a-Ca36Mg45Zr19 by r2SCAN meta-GGA (remark: a learned potential made the glass; the alloy has partly unmixed; this method failed its lab check) → total thermal conductivity at 300 K 6.22 W m-1 K-1, thermal conductivity (electronic, 300 K) 5.79 W m-1 K-1, vibrational thermal conductivity at 300 K 0.43 W m-1 K-1